Simulation summary

Calculations on Al4AsSb3 [P-4m2] (uniaxially strained by +1% along [100]) with TPSS yield an energy relative to the unstrained cell of 0.703 meV/atom and a uniaxial stress, positive in tension of 0.816 GPa. Calculations on Zr3NO [R-3] (+2.25% [1-100]/[0001] shear strain) with MACE-MPA-0 (machine-learned potential) yield an energy relative to the unstrained cell of 1.957 meV/atom and a shear stress of 1.879 GPa. With PET-OMat-S+D3(BJ) (machine-learned potential), we obtain for K2AgSb [Cmcm] (uniaxially strained by -0.75% along [100]) an energy relative to the unstrained cell of 0.221 meV/atom and a uniaxial stress, positive in tension of -0.294 GPa. With PET-MAD-S 1.6 (machine-learned potential), we obtain for KNbO3 [Amm2] (+2.25% shear strain between [001] and [100]) an energy relative to the unstrained cell of 1.226 meV/atom and a shear stress of 1.572 GPa.